First-principles data

Calculations on Ca2Mn2C3 (C2/m, monoclinic) with r2SCAN yield an avg. Bader vol. (Ca) of 12.8 Å³, an avg. Bader vol. (Mn) of 10.3 Å³ and an avg. Bader vol. (C) of 15.4 Å³.
With PBEsol+DMFT, we obtain for Ta2Nb2VN5 (P-6m2) a max. long-lived d moment (PM state) of 0.039 μB, a largest instantaneous d-shell magnetic moment of 1.689 μB and a ratio of the quasiparticle effective mass to the band mass of 1.122.
Calculations on RbCd4P2Bi (R-3m, rhombohedral) with HSE06 yield a theoretical band gap of 0.00 eV.
Calculations on LaCm2N3 (C2/m, monoclinic) with r2SCAN yield a partial DOS of La 5d states at EF per eV and La atom of 0.039, a partial DOS of La 4f states at EF per eV and La atom of 0.020, a curium 6d projected DOS at the Fermi energy per eV per curium atom of 0.030, a curium 5f projected DOS at the Fermi energy per eV per curium atom of 0.037 and a partial DOS of N 2p states at EF per eV and N atom of 0.071.
Calculations on Ni on the Co site (Ni(Co)) in FeCoSi (P-62m, hexagonal) (substitution level 1/9) with PBEsol yield a near-Fermi-level density of states (DOS, window half-width ≈ 0.4 eV) of 0.878 states/eV per atom, a spin polarization near the Fermi level of -50.82 %, a net spin magnetic moment per cell of 23.58 μB and a maximum site-projected spin moment of 2.215 μB.
With r2SCAN, we obtain for HfTi3Pd2 (P4mm) a ΔHf of -0.47 eV/atom.
Calculations on Zr6GeAs3P2 (C2/m, monoclinic) with r2SCAN yield an intensity reflection coefficient at 450 nm of 47 %, an intensity reflection coefficient at 550 nm of 44 %, an intensity reflection coefficient at 633 nm of 45 % and an intensity reflection coefficient at 650 nm of 46 %.
With r2SCAN, we obtain for Fe5NiRh2 (I4/mmm, tetragonal) a magnetization of 2.09 T and a spin polarization P at the Fermi energy of -61 %.